First-principles data

Q: What does DFT (r2SCAN) give for ytterbium (Yb) (space group Fm-3m)?
A: The conventional cell volume (4 atoms) is 140.6 Å³ and the volume per atom is 35.14 Å³.

Q: What does OFR2 give for Ba1 Ga3 Mg1 (space group F222)?
A: The conventional cell volume is 457.1 Å³ and the number of atoms in the cell is 20.